r²SCAN+rVV10 gives TiRhAl in P6₃/mmc a calculated band gap of 0.00 eV. HSE03 gives a (110)-oriented Co₂Pt₂NiAl surface in P4mm (5.7 Å thick) a calculated band gap of 0.00 eV.